Calculated properties

Sc3Ni2Zn3 (P-62m), (11-20) surface plane, Zn-terminated, with 2 Sc beneath and, on the other side, terminated by 2 Zn, with 2 Ni beneath
functional: r²SCAN
mean surface energy: 1.60 J/m²
mean tensile surface stress averaged over directions: 1.0 N/m

G-phase Nb6Co16Si7, (100) surface plane, terminated by 4 Co, with 4 Co and Nb beneath and, on the other side, Nb4Si3-terminated, with 4 Co beneath
functional: r²SCAN
mean surface energy: 2.77 J/m²
mean tensile surface stress averaged over directions: 2.3 N/m

ErAl2 (Fd-3m), (111) surface, ending in Er over Al and, on the other side, ending in 3 Al over Er
functional: r²SCAN
mean surface energy: 1.43 J/m²
mean tensile surface stress averaged over directions: 1.3 N/m

YbAgSi (P-62m), (10-10) surface plane, terminated by half a plane of Ag, with Si beneath and, on the other side, terminated by half a plane of Ag, with YbAgSi beneath
functional: r²SCAN
mean surface energy: 1.30 J/m²
mean tensile surface stress averaged over directions: 0.4 N/m